Simulation summary

At the r²SCAN level, TaNbVMo [#44] shows a real part of the dielectric constant at a wavelength of 633 nm of -1.9 and an imaginary part of the dielectric function at 633 nm of 25.
According to r2SCAN+U, BaLa2CuO5 [#108] has a magnitude of the La quadrupole coupling constant of 42.2 MHz, a frequency of the uppermost La NQR line of 8.98 MHz, an EFG Vzz (Cu) of -20.5 ×10²¹ V/m², an asymmetry parameter η of the Cu EFG tensor of 0.51, a magnitude of the Cu quadrupole coupling constant of 109 MHz and a frequency of the uppermost Cu NQR line of 56.7 MHz.
At the r²SCAN level, Mg2Pt5ZnB2 [#127] shows an asymmetry parameter η of the B EFG tensor of 0.43, a magnitude of the B quadrupole coupling constant of 0.576 MHz and a frequency of the uppermost B NQR line of 0.297 MHz.
At the vdW-DF-cx level, a (11-20) slab of RhPt3 [#166] (thickness t = 5.5 Å) (remark: doubtful: it includes the strain energy of another functional's geometry) shows a surface energy per unit area of 2.8 J/m^2.
According to PBEsol, ScPtPdIn [F-43m] has a volume of 17 A^3/atom.
According to r²SCAN, Y2ScZrAs4 [#10] has a C11 of 176 GPa, a C12 of 46.8 GPa, a C13 of 62.2 GPa, a C22 of 176 GPa, a C23 of 62.1 GPa and a C33 of 162 GPa.
According to r²SCAN, Ti3Nb3Si2 [#155] has a Ti-3d N(EF) per eV per Ti atom of 1.30, a Nb-4d N(EF) per eV per Nb atom of 1.28 and a Si-3p N(EF) per eV per Si atom of 0.29.
According to r2SCAN+rVV10, WTe2 [#160] (300 K) has a lattice thermal conductivity of 19 W/m·K, a lattice thermal conductivity κ_pure of isotopically pure material of 19 W/m·K, a phonon thermal conductivity κph in grains of size 100 nm of 8.3 W/m·K, a phonon thermal diffusivity of 12 mm²/s, an isochoric heat capacity Cv of 1.53 MJ/(m³ K) and a heat-capacity-weighted anharmonic phonon linewidth as a percentage of frequency of 0.36.
At the HSE06 level, a (10-11) slab of Mg6PtAg2 [#164] (thickness t = 14.7 Å) shows a work function Φ of 3.4 eV.
At the r2SCAN+rVV10 level, ZnInBr3 [#1] shows a Br 4p-band center vs. VBM (occupied states) of -2.29 eV.
According to r²SCAN, AuSb2Se [#47] has a real part of the dielectric constant at a wavelength of 633 nm of -14 and an imaginary part of the dielectric function at 633 nm of 28.
According to r2SCAN+rVV10, RbCuCl3 [P63/mmc] (remark: has imaginary modes) has a minimum phonon frequency (negative if imaginary) of -268 cm-1.